Calculated properties

When ScTe4 (P4/mcc) is calculated with r²SCAN+rVV10, the bare plasma frequency ω_pl is 2.93 eV, the v_F,rms is 5.30 ×10⁵ m/s, the bulk resistivity × electron mean free path is 33.1 ×10⁻¹⁶ Ω m², the min. plasma freq. is 0.83 eV, the Drude plasma energy (maximum over directions) is 3.55 eV and the electrical resistivity times electron mean free path (ρ·λ) for transport along the best axis is 23.1 ×10⁻¹⁶ Ω m².